Calculated properties

tetragonal LaNiAuSi$_{2}$ [I-4m2] by r2SCAN => ε″ (interband, 3 eV) 12, ε″ (interband, 5 eV) 10
HfCu4Sn [F-43m] by r2SCAN => ε″ (interband, 0.5 eV) 58, ε″ (interband, 0.75 eV) 66, ε″ (interband, 1 eV) 48, ε″ (interband, 1.25 eV) 36, ε″ (interband, 1.5 eV) 51, ε″ (interband, 2 eV) 28
orthorhombic Sr$_{3}$Pd$_{3}$Zn$_{2}$ [Cmcm] by r2SCAN => ε″ (interband, 0.5 eV) 68, ε″ (interband, 0.75 eV) 50, ε″ (interband, 1 eV) 28, ε″ (interband, 1.25 eV) 21, ε″ (interband, 1.5 eV) 20, ε″ (interband, 2 eV) 13
tetragonal ThGeTe [I4/mmm] by r2SCAN+rVV10 => ε″ (interband, 0.5 eV) 13, ε″ (interband, 0.75 eV) 2.9, ε″ (interband, 1 eV) 2.5, ε″ (interband, 1.25 eV) 3.6, ε″ (interband, 1.5 eV) 9.4, ε″ (interband, 2 eV) 7.3
rhombohedral YScPd$_{4}$Sn$_{2}$ [R-3m] by r2SCAN => ε″ (interband, 0.5 eV) 48, ε″ (interband, 0.75 eV) 30, ε″ (interband, 1 eV) 20, ε″ (interband, 1.25 eV) 26, ε″ (interband, 1.5 eV) 19, ε″ (interband, 2 eV) 11
tetragonal La$_{3}$Ir$_{2}$B$_{2}$N$_{3}$ [I4/mmm] by r2SCAN => ε″ (interband, 0.5 eV) 4.4, ε″ (interband, 0.75 eV) 3.9, ε″ (interband, 1 eV) 7.6, ε″ (interband, 1.25 eV) 7.3, ε″ (interband, 1.5 eV) 6.5, ε″ (interband, 2 eV) 9.3
tetragonal Ta$_{4}$NiB [P4/mcc] by r2SCAN => ε″ (interband, 3 eV) 19, ε″ (interband, 5 eV) 12
cubic HfZr$_{3}$P$_{4}$ [Pm-3m] by r2SCAN => ε″ (interband, 0.5 eV) 32, ε″ (interband, 0.75 eV) 16, ε″ (interband, 1 eV) 12, ε″ (interband, 1.25 eV) 9.9, ε″ (interband, 1.5 eV) 7.3, ε″ (interband, 2 eV) 6.4
trigonal La$_{3}$Mg$_{2}$Ga [P-3m1] by r2SCAN => ε″ (interband, 3 eV) 11, ε″ (interband, 5 eV) 6.0
trigonal Ba$_{9}$Ge$_{3}$N$_{2}$ [P-3m1] by r2SCAN => ε″ (interband, 3 eV) 12, ε″ (interband, 5 eV) 4.5
La2CuAu [P21/m] by r2SCAN => ε″ (interband, 0.5 eV) 85, ε″ (interband, 0.75 eV) 51, ε″ (interband, 1 eV) 38, ε″ (interband, 1.25 eV) 32, ε″ (interband, 1.5 eV) 21, ε″ (interband, 2 eV) 11
rhombohedral ScMg$_{8}$Au$_{6}$ [R-3] by r2SCAN => ε″ (interband, 3 eV) 9.4, ε″ (interband, 5 eV) 4.7